Compound & Space group & System & Functional & Remark & Bulk modulus [GPa] \\
\hline
RbAgTe & P-6m2 & - & LDA & - & 32 \\
Hf$_{2}$CuPd & No. 99 & periodic 1/1 multilayer & PET-OMAD-S (machine-learned potential) & - & 135 \\
Y$_{3}$BiO$_{7}$ & No. 2 & - & r²SCAN & - & 151 \\
MoCr5 & Cmmm & - & r²SCAN & - & 127 \\
NbSi$_{4}$C$_{5}$ & No. 156 & - & MACE-MPA-0 (machine-learned potential) & doubtful: the cell is unstable against strain in DFT & 195 \\
La$_{3}$Fe$_{2}$Al$_{3}$ & No. 12 & - & r²SCAN & - & 55 \\
Zr$_{4}$CN$_{3}$ & No. 194 & - & r²SCAN & - & 249 \\
Ba$_{2}$Mn$_{2}$Be$_{2}$As$_{2}$Te$_{3}$ & No. 119 & - & r2SCAN+rVV10 & - & 51 \\
V$_{3}$Mo$_{2}$Cr$_{2}$ & No. 12 & - & r²SCAN & - & 172 \\
Nb$_{2}$MoB$_{6}$ & No. 191 & - & r²SCAN & - & 292 \\
Hf$_{2}$AlB$_{6}$ & No. 191 & - & r²SCAN & - & 238 \\
YPd$_{6}$Ga$_{4}$ & No. 187 & - & r²SCAN & - & 147 \\
TiPd$_{3}$In & No. 15 & - & r²SCAN & - & 163 \\
LaCu$_{6}$Al$_{6}$ & No. 71 & - & r²SCAN & - & 116 \\
MnAlB & No. 63 & - & r²SCAN & - & 129 \\
NbMoW$_{6}$ & No. 59 & periodic 2/2 multilayer & PET-OMat-S (machine-learned potential) & - & 273 \\
Fe(N$_{2}$H$_{5}$)$_{2}$(SO$_{4}$)$_{2}$ & No. 2 & - & r2SCAN+rVV10 & - & 45 \\
CaSnIrO6 & P-31c & - & r²SCAN & - & 106 \\
ZrRhPtGa & No. 119 & - & r²SCAN & - & 197 \\
cristobalite-like GeSe$_{2}$ & No. 122 & - & r2SCAN+rVV10 & - & 23 \\
Zr$_{2}$SSe$_{3}$ & No. 164 & - & rVV10 & - & 36 \\
Mn$_{5}$FeBi$_{6}$ & No. 148 & - & r²SCAN & - & 51 \\
ZrCoZn$_{5}$ & No. 123 & - & r²SCAN & - & 102 \\
MgRuSbO6 & P42nm & - & r²SCAN & - & 191 \\
PrMo2Si2C & P4/mmm & - & r²SCAN & - & 179 \\
CsBa$_{2}$Bi$_{2}$O$_{7}$ & No. 139 & - & PBEsol & - & 95 \\
Mg$_{2}$(SeO$_{3}$)F$_{2}$ & No. 62 & - & r²SCAN & - & 78 \\
monoclinic MgLaAu2Zn2 & C2/m & - & SevenNet-l3i5 (machine-learned potential) & - & 75 \\
CsKCd$_{2}$Cl$_{4}$Br$_{2}$ & No. 139 & - & B3LYP & - & 28 \\
LaB3O6 & Pca21 & no spin & r²SCAN & - & 158 \\
Tb$_{3}$Fe$_{5}$O$_{12}$ garnet & - & - & LAK & - & 161 \\
La$_{3}$Mg$_{2}$Sn$_{4}$ & No. 12 & - & r²SCAN & - & 55 \\